Computed values

Task: estimate the DFT-PBEsol result for ordered NbSe0.5S0.5 (space group #187).
Answer: unit-cell volume (4 atoms) 64.63 Å³

Task: estimate the r2SCAN+U result for NiMn4O5 (space group #87).
Answer: unit-cell volume 211.6 Å³ and number of formula units Z 2

Q: What does PET-MAD-S 1.6 (machine-learned potential) give for ordered In0.5Ga0.25Al0.25As (space group #25)?
A: The unit-cell volume (8 atoms) is 204.3 Å³.

Task: estimate the revTPSS result for TiTaWAl9 (space group #42).
Answer: unit-cell volume (Z = 4) 730.8 Å³

Q: What does DFT-PBEsol give for Cs2AgInBr6 (space group P4/mmm)?
A: The unit-cell volume (10 atoms) is 329.2 Å³.

Task: estimate the DFT (r2SCAN) result for ZrZn2Sn (space group #123).
Answer: unit-cell volume 72.52 Å³, number of atoms in the cell 4 and volume per atom 18.13 Å³

Q: What does DFT (r2SCAN) give for YZr2In (space group #123)?
A: The unit-cell volume (Z = 1) is 96.80 Å³.

Task: estimate the DFT-PBEsol result for In3NSb2 (space group I-4m2).
Answer: unit-cell volume 323.0 Å³ and number of formula units Z 2